Calculated properties

Q: What does r²SCAN give for Fe$_{5}$Co$_{4}$ (I4/mmm)?
A: The absorption of a small sphere in water (400 to 700 nm) is 15 μm²/μm³ and the absorption of a small sphere in water (700 to 1350 nm) is 6.1 μm²/μm³.